We ran DFT (PBEsol) on AgAuZn2 (Fm-3m, no. 225) and found that its average DOS within approximately ±0.2 eV of the Fermi level is 0.237 states/eV per atom, its average Fermi velocity is 14.29 10⁵ m/s, its Hill-averaged shear modulus G_H is 26.02 GPa, its E_Hill is 73.13 GPa, its second-order elastic constant C11 is 135.7 GPa and its second-order elastic constant C12 is 125.1 GPa. We ran r2SCAN meta-GGA on Fe2In3 (P-3m1, no. 164) and found that its average DOS within approximately ±0.2 eV of the Fermi level is 0.327 states/eV per atom, its spin polarization around the Fermi energy is -31.64 %, its Hill-averaged shear modulus G_H is 28.46 GPa, its E_Hill is 75.94 GPa, its second-order elastic constant C11 is 114.5 GPa and its second-order elastic constant C12 is 80.81 GPa. We ran AM05 on AgMgY2 (P4mm, no. 99) and found that its average DOS within approximately ±0.2 eV of the Fermi level is 1.278 states/eV per atom and its average Fermi velocity is 2.434 10⁵ m/s. When CaPtZn3(110) surface (Cmcm, no. 63) (15.4 Å film) is calculated with HSE06 hybrid DFT, the average DOS within approximately ±0.2 eV of the Fermi level is 0.307 states/eV per atom. When CuRu2Ta (Fm-3m, no. 225) is calculated with DFT (PBEsol), the average DOS within approximately ±0.2 eV of the Fermi level is 1.253 states/eV per atom, the average Fermi velocity is 3.034 10⁵ m/s, the Hill-averaged shear modulus G_H is 80.27 GPa, the E_Hill is 218.1 GPa, the second-order elastic constant C11 is 306.9 GPa and the second-order elastic constant C12 is 232.9 GPa. When Mg4NiPd2Ag (R-3m) is calculated with DFT (PBEsol), the average DOS within approximately ±0.2 eV of the Fermi level is 0.425 states/eV per atom. We ran r2SCAN meta-GGA on Ru5Al2In (Cmmm) (on the lattice of Ni5Al2In) and found that its average DOS within approximately ±0.2 eV of the Fermi level is 0.975 states/eV per atom. We ran HSE12s on Mg6Pt2Ag (P-3m1) and found that its average DOS within approximately ±0.2 eV of the Fermi level is 0.307 states/eV per atom. When AlCuMo2 (P4/mmm, no. 123) (on the lattice of Ti2CuAl) is calculated with SOGGA11, the average DOS within approximately ±0.2 eV of the Fermi level is 0.597 states/eV per atom and the average Fermi velocity is 4.486 10⁵ m/s. When CuSSb (Pmn21, no. 31) is calculated with TASK, the average DOS within approximately ±0.2 eV of the Fermi level is 0.309 states/eV per atom. We ran HSE12s on BiGa2Sn2 (P4/mbm, no. 127) and found that its average DOS within approximately ±0.2 eV of the Fermi level is 0.445 states/eV per atom. When TiMoReS6 (Cm) (+1.2% uniaxial strain along [100]) is calculated with r2SCAN+D3(BJ), the average DOS within approximately ±0.2 eV of the Fermi level is 0.172 states/eV per atom, the E(ε) − E(0) is 0.226 meV atom⁻¹ and the uniaxial normal stress (compression negative) is 0.428 GPa. When Co2Fe2Mn3 (R3m, no. 160) (-0.5% biaxial strain in the (0001) plane) is calculated with BEEF-vdW, the average DOS within approximately ±0.2 eV of the Fermi level is 1.527 states/eV per atom. When Ba3Ga2Si4(001) surface (C2/m, no. 12) (8.8 Å film) is calculated with DFT (PBEsol), the average DOS within approximately ±0.2 eV of the Fermi level is 0.287 states/eV per atom. When Cr2Se2Te2Ti (Cm, no. 8) (-1% uniaxial strain along [100]) is calculated with DFT (PBEsol), the average DOS within approximately ±0.2 eV of the Fermi level is 0.616 states/eV per atom, the spin polarization around the Fermi energy is 34.67 %, the largest on-site spin moment is 3.151 μB, the E(ε) − E(0) is 0.551 meV atom⁻¹ and the uniaxial normal stress (compression negative) is -0.801 GPa. We ran DFT (PBEsol) on CoGeV (P63/mmc, no. 194) (remark: doubtful: the average over energy may be far from the value at the Fermi level itself, and can even change the other way) and found that its average DOS within approximately ±0.2 eV of the Fermi level is 1.032 states/eV per atom. We ran DFT (PBEsol) on Ag2CoGaSc4 (R-3m, no. 166) and found that its average DOS within approximately ±0.2 eV of the Fermi level is 0.683 states/eV per atom, its Hill-averaged shear modulus G_H is 36.58 GPa, its E_Hill is 97.72 GPa, its second-order elastic constant C11 is 149.0 GPa, its second-order elastic constant C12 is 84.11 GPa and its second-order elastic constant C13 is 62.98 GPa. When alpha-Sn (Fd-3m) (-1.2% biaxial strain in the (001) plane) is calculated with r2SCAN meta-GGA, the average DOS within approximately ±0.2 eV of the Fermi level is 0.028 states/eV per atom, the E(ε) − E(0) is 2.252 meV atom⁻¹ and the half-trace of the in-plane stress tensor (compression negative) is -0.860 GPa. We ran TM on Mo4Nb5 (P-3m1, no. 164) and found that its average DOS within approximately ±0.2 eV of the Fermi level is 0.644 states/eV per atom. When B2FePd (Imma, no. 74) is calculated with r2SCAN+rVV10, the average DOS within approximately ±0.2 eV of the Fermi level is 0.384 states/eV per atom, the spin polarization around the Fermi energy is -42.74 % and the largest on-site spin moment is 1.300 μB. We ran DFT (PBEsol) on Ca2Cu2Hg3 (C2/m, no. 12) and found that its average DOS within approximately ±0.2 eV of the Fermi level is 0.452 states/eV per atom. When hexagonal Sb2Te (P-3m1, no. 164) (+1.5% shear strain between [11-20] and [1-100]) is calculated with DFT-LDA, the average DOS within approximately ±0.2 eV of the Fermi level is 0.068 states/eV per atom. We ran HSE06 hybrid DFT on AuBe5-type Cu5Lu and found that its average DOS within approximately ±0.2 eV of the Fermi level is 0.447 states/eV per atom. We ran DFT (PBEsol) on AgGa3PdRhY3 (P-6, no. 174) (+1.5% uniaxial strain along [11-20], other dimensions held) and found that its average DOS within approximately ±0.2 eV of the Fermi level is 0.788 states/eV per atom, its E(ε) − E(0) is 1.984 meV atom⁻¹ and its uniaxial normal stress (compression negative) is 2.010 GPa.